Simulation summary

Task: estimate the mBEEF result for GaIrLaSi (Cmcm, orthorhombic).
Answer: average volume per atom 19.8 Å³ per atom

Q: What does DFT (r2SCAN) give for Ni$_{6}$O$_{7}$ (R$\bar{3}$, rhombohedral)?
A: The average volume per atom is 9.4 Å³ per atom.

Q: What does DFT (r2SCAN) give for AuGaSnSe4 (I-4)?
A: The average volume per atom is 26.7 Å³ per atom.

Q: What does rVV10 give for SiHF3 (P63) (at 8 GPa)?
A: The average volume per atom is 10.2 Å³ per atom.

Q: What does r²SCAN+rVV10 give for Cs12Br13 (C2/m)?
A: The average volume per atom is 41.1 Å³ per atom.

Task: estimate the DFT-PBEsol result for ZnAuAgGeSe$_{4}$ (I$\bar{4}$, tetragonal).
Answer: average volume per atom 24.1 Å³ per atom

Task: estimate the DFT-PBEsol result for Cu$_{2}$SrGeS$_{3}$Se (P1, triclinic).
Answer: average volume per atom 21.0 Å³ per atom

Task: estimate the r²SCAN+rVV10 result for Rb2Th2S5 (Cmce).
Answer: average volume per atom 27.4 Å³ per atom